{"compound": "Mg4La4N4S3O", "space_group": "Cm", "method": "AM05", "remark": "doubtful: it includes the strain energy of another functional's geometry", "excess enthalpy over a mechanical mixture of Pmc21 MgLaNO and Pmc21 MgLaNS [meV per atom]": 71.88}